r2SCAN+SOC predicts that Hg₃TeO₆ in #206 has a hole-band spin splitting of 0.00 meV, a valence-band spin-splitting constant of 0.00 eV Å, a spin splitting of the conduction band of 0.00 meV and a linear spin-splitting coefficient of the conduction band of 0.00 eV Å.

r2SCAN+rVV10 predicts that Pm-3m LiTl(110) on Fd-3m La2Hf2O7(110) has a shortest interatomic distance across the interface of 1.85 Å and an interfacial dipole shift of 1.16 eV.

r2SCAN+SOC predicts that electrons as charge carriers in ordered Ba₁.₅Sr₀.₅Sn in #72 (remark: The undoped crystal's own electrons and holes change the coefficient by 10 μV/K or more up to 10¹⁸ per cm³ at 300 K, up to 10¹⁹ at 600 K and up to 10²⁰ at 900 K, and the second set's often at heavier doping and lower temperature too. Those values, of which some even have their sign reversed, hang on the gap, and on giving electrons and holes the same relaxation time. r2SCAN usually makes a gap too narrow) has a S (600 K, doping 1e+18 cm⁻³) of -53 μV K⁻¹, a S (600 K, doping 1e+19 cm⁻³) of -223 μV K⁻¹ and a S (600 K, doping 1e+20 cm⁻³) of -222 μV K⁻¹.

r²SCAN predicts that Sr₂Ir₃PtGa₄ in #115 (remark: metallic, and in good metals electrons carry most of the heat) has a K/μ of 3.00, a longitudinal acoustic velocity of 4.07 km/s, a transverse wave speed c_T of 1.96 km/s, an average speed of sound of 2.20 km/s, a Debye temperature of 245 K and a minimum lattice thermal conductivity of 0.62 W/m·K.

GGA-PBEsol gives RuGe in #221 a ΔH_f of -0.30 eV atom⁻¹.

HSE gives TaNb₄MoC₃ in #8 (remark: doubtful: it includes the strain energy of another functional's geometry) a ΔH_f of -0.60 eV atom⁻¹.

r2SCAN+rVV10 predicts that rhombohedral RbNdS₂(0001) grown on hexagonal InN(0001)A has a work per unit area to separate the interface into two free surfaces of 0.41 J m-2, a shortest interatomic distance across the interface of 2.79 Å and an interfacial dipole shift of -2.41 eV.

SOGGA predicts that AgCuInGaSe₄ in #82 has an atomic volume of 23.9 Å3/atom.

r²SCAN gives NaSeH in #160 an in-plane (ab) electron effective mass of 0.27 m0 and an electron effective mass m_e* along the c direction of 0.34 m0.

r²SCAN gives the (100) surface of TaFeCoGa in F-43m (ending in FeCo over TaGa) a work function φ of 4.04 eV.

r2SCAN+D3(BJ) predicts that 1T-PdSe₂ (pressurized to 2 GPa) has a min. optical phonon freq. at Γ (imag. as negative) of 121.5 cm⁻¹.

r²SCAN gives Y₆BiSe₃S₂ in #12 a Drude plasma frequency of 3.24 eV, an rms Fermi velocity ⟨v_F²⟩^(1/2) of 4.82 ×10⁵ m/s, a resistivity–mean free path product (ρλ) of 24.8 ×10⁻¹⁶ Ω m², a lowest Drude plasma frequency of 2.70 eV, a largest principal value of ω_p of 4.06 eV and a product of bulk resistivity and mean free path (ρ_0λ) along the optimal axis of 17.3 ×10⁻¹⁶ Ω m².